When K2MgHg2S4 (Ibam) is calculated with HSE06, the theoretical bandgap energy is 3.1 eV.
When Ir2(SO4)3 (iridium(III) sulfate) (R-3) is calculated with HSE06, the theoretical bandgap energy is 4.0 eV.
We ran HISS on CsCl-type VRu and found that its theoretical bandgap energy is 0.0 eV. When it is measured, the band gap is 0 eV (CsCl type, a metal, no gap).
We ran r2SCAN on AuAlWO6 (P1) and found that its theoretical bandgap energy is 1.8 eV.
We ran HSE06 on FrLiCdO2 (C2/m) and found that its theoretical bandgap energy is 2.5 eV.
We ran r2SCAN+U on Mn2VO4 (Cm) and found that its theoretical bandgap energy is 0.2 eV.
When Cs2HgSn3Se8 (P212121) is calculated with vdW-DF2, the theoretical bandgap energy is 0.7 eV. Measurements on Cs2HgSn3Se8 (P212121) find a band gap of 1.96 eV (orthorhombic).
We ran HSE06 on Ga3P2As (P-4m2) and found that its theoretical bandgap energy is 2.0 eV.
We ran r2SCAN+D3(BJ) on C14H12Br4 (P-1) (at 1.5 GPa) and found that its theoretical bandgap energy is 2.3 eV.
We ran HSE06 on AlSiC2 (P-3m1) and found that its theoretical bandgap energy is 1.5 eV.
We ran HSE06 on SrCaTe4 (P4/nbm) and found that its theoretical bandgap energy is 0.8 eV.
When Ir3InAl2 (P4/mmm) (lattice parameters set to Ni3InAl2 values) is calculated with PBEsol, the theoretical bandgap energy is 0.0 eV.
When RbCd(NO2)3 (R3) is calculated with HSE06, the theoretical bandgap energy is 4.2 eV.
We ran HISS+SOC on a (010) thin film of MgPd3P (≈8-Å-thick layer with the outermost Mg substituted by Li, indices in the ordered crystal's lattice basis) and found that its theoretical bandgap energy is 0.0 eV.
When MgZn2N2 (Pmma) is calculated with HSE06, the theoretical bandgap energy is 0.9 eV.
When Ag5F4Br (I4/m) is calculated with TASK, the theoretical bandgap energy is 1.1 eV.
When BaAuBi (I41md) is calculated with HSE06, the theoretical bandgap energy is 0.0 eV.
When Hf4GaC2 (Cmcm) is calculated with r2SCAN+rVV10, the theoretical bandgap energy is 0.0 eV.
We ran HSE06 on K2PtP2 (Cmcm) and found that its theoretical bandgap energy is 1.3 eV.
When Sc4Pt2CuZn (R-3m) is calculated with r2SCAN, the theoretical bandgap energy is 0.0 eV.
When WSI4 (P-1) is calculated with HSE12s, the theoretical bandgap energy is 1.1 eV.
When CsPuBr5 (P-1) is calculated with HSE06, the theoretical bandgap energy is 1.9 eV.
We ran HSE06 on Na3SiH7 (C2/m) and found that its theoretical bandgap energy is 3.5 eV.
When BaMgFeF7 (P21/c) is calculated with HSE06, the theoretical bandgap energy is 5.3 eV.